Ag3PSe4 (Pmn21) was studied in r2SCAN, where its static bulk modulus B0 equals 41 GPa, its K(T = 0 K) equals 40 GPa, its K(T = 300 K) equals 36 GPa, its Cp(300 K) equals 195.2 J/(mol K) and its specific heat capacity at 300 K equals 0.292 kJ/(kg K).

Within r2SCAN, CaC2-type BaO2 is found to have a static bulk modulus B0 of 77 GPa, a K(T = 0 K) of 74 GPa, a K(T = 300 K) of 70 GPa, a Cp(300 K) of 68.1 J/(mol K) and a specific heat capacity at 300 K of 0.403 kJ/(kg K). Measurements on it find a bulk modulus of 105 GPa and a heat capacity of 66.9 J/(mol K) (298 K).

Within r2SCAN+rVV10, Ba2S3 (I41md) is found to have a static bulk modulus B0 of 38 GPa, a K(T = 0 K) of 37 GPa, a K(T = 300 K) of 35 GPa, a Cp(300 K) of 121.0 J/(mol K) and a specific heat capacity at 300 K of 0.326 kJ/(kg K).